Simulation summary

When SnGeO3 [Cmcm] is calculated with DFT (PBEsol), the unit cell volume (20 atoms) is 251.6 Å³ and the volume per atom is 12.58 Å³. We ran HSE06 hybrid DFT on Rb₂KCrI₆ [P3̄m1] and found that its unit cell volume (Z = 1) is 502.9 Å³. We ran r2SCAN meta-GGA on face-centered cubic Rh and found that its unit cell volume is 55.79 Å³, its number of atoms in the cell is 4 and its volume per atom is 13.95 Å³. When Pd₈Ag [C2/m] is calculated with PET-MAD-S 1.6 (machine-learned potential), the unit cell volume is 273.3 Å³ and the number of atoms in the cell is 18. We ran Stillinger-Weber (force field) on Hg₅SeTe₄ [I4̄m2] and found that its unit cell volume is 650.8 Å³, its number of formula units Z is 2 and its volume per atom is 32.54 Å³. When LaGa₂Ge₂ [I4/mmm] is calculated with r2SCAN meta-GGA, the unit cell volume is 212.0 Å³, the number of formula units Z is 2 and the volume per atom is 21.20 Å³. We ran PET-MAD-S 1.6 (machine-learned potential) on SiGe [I4̄m2] and found that its unit cell volume is 257.1 Å³ and its number of atoms in the cell is 12. When NiPd₄Bi [C2/m] is calculated with DFT (PBEsol), the unit cell volume is 184.5 Å³ and the number of atoms in the cell is 12. We ran r2SCAN meta-GGA on Mn₃Ni₆Zn₄Sb₇ [R3] and found that its unit cell volume (hexagonal axes, 60 atoms) is 1063 Å³. We ran r2SCAN meta-GGA on BeB2N2 [Pnnm] and found that its unit cell volume is 69.00 Å³ and its number of atoms in the cell is 10. When BaPdCdGa [R3m] is calculated with r2SCAN meta-GGA, the unit cell volume (hexagonal axes, Z = 3) is 318.2 Å³ and the volume per atom is 26.52 Å³. We ran r2SCAN meta-GGA on CaTiO3 [Fd-3m] and found that its unit cell volume (80 atoms) is 1006 Å³.